Calculated properties

According to DFT (r2SCAN), Ir2RhMg3Y2La [Amm2, No. 38] has an energy above the convex hull of 13 meV/atom, a cohesive energy (E_coh) of 4.78 eV/atom, a N(E_F) of 0.54 per eV per atom, a bare electronic specific heat coefficient γ of 11.34 mJ/(mol K²), a D_calc of 7.66 g cm⁻³ and a ΔE_f with SOC of -0.653 eV/atom. According to DFT (r2SCAN), ZnAuCuRh [Pmmm, No. 47] has an energy above the convex hull of 37 meV/atom, a cohesive energy (E_coh) of 3.77 eV/atom, a N(E_F) of 0.55 per eV per atom, a bare electronic specific heat coefficient γ of 5.16 mJ/(mol K²), a D_calc of 12.76 g cm⁻³ and a ΔE_f with SOC of -0.218 eV/atom. At the DFT (r2SCAN) level, Ir3RuFe4 [I4/mmm, No. 139] shows an energy above the convex hull of 7 meV/atom, a cohesive energy (E_coh) of 5.95 eV/atom, a N(E_F) of 0.30 per eV per atom, a bare electronic specific heat coefficient γ of 5.68 mJ/(mol K²), a D_calc of 14.11 g cm⁻³ and a ΔE_f with SOC of -0.153 eV/atom. According to DFT (r2SCAN), Ta3HfCa4N8 [R-3m, No. 166] has an energy above the convex hull of 10 meV/atom, a cohesive energy (E_coh) of 6.34 eV/atom, a N(E_F) of 0.26 per eV per atom, a bare electronic specific heat coefficient γ of 9.8 mJ/(mol K²), a D_calc of 8.43 g cm⁻³ and a ΔE_f with SOC of -1.527 eV/atom. At the DFT (r2SCAN) level, Sn4InMg8 [Pm-3m, No. 221] shows an energy above the convex hull of 79 meV/atom, a cohesive energy (E_coh) of 2.40 eV/atom, a N(E_F) of 0.28 per eV per atom, a bare electronic specific heat coefficient γ of 8.6 mJ/(mol K²), a D_calc of 3.96 g cm⁻³ and a ΔE_f with SOC of -0.162 eV/atom. According to r²SCAN+rVV10, Y8Si3Te3Se [R-3m, No. 166] has an energy above the convex hull of 72 meV/atom, a cohesive energy (E_coh) of 5.26 eV/atom, a N(E_F) of 0.37 per eV per atom, a bare electronic specific heat coefficient γ of 13.1 mJ/(mol K²), a D_calc of 4.99 g cm⁻³ and a ΔE_f with SOC of -1.299 eV/atom. At the DFT (r2SCAN) level, Hf [Fm-3m] shows an energy above the convex hull of 85 meV/atom, a cohesive energy (E_coh) of 6.28 eV/atom, a N(E_F) of 1.34 per eV per atom, a bare electronic specific heat coefficient γ of 3.17 mJ/(mol K²), a D_calc of 13.21 g cm⁻³ and a ΔE_f with SOC of 0.083 eV/atom. Measurements on Hf (hcp, P63/mmc) find a density of 13.31 g/cm³. Measurements on Hf (α, A3, P63/mmc) find a cohesive energy of 148 kcal/mol (heat of sublimation at 298 K) and a Sommerfeld coefficient of 2.21 mJ/(mol K²). At the DFT (r2SCAN) level, PdY6Si2 [P-62m, No. 189] shows an energy above the convex hull of 72 meV/atom, a cohesive energy (E_coh) of 4.84 eV/atom, a N(E_F) of 0.72 per eV per atom, a bare electronic specific heat coefficient γ of 15.30 mJ/(mol K²) and a D_calc of 5.02 g cm⁻³.